Calculated properties

compound	space group	functional	unit-cell volume [Å³]	number of atoms in the cell
Au	Fm-3m	r²SCAN	70.25	4